Within r2SCAN, Ca4Sc2O5 (space group P-3m1) is found to have a polarised reflectance contrast ΔR at 555 nm of 4 points.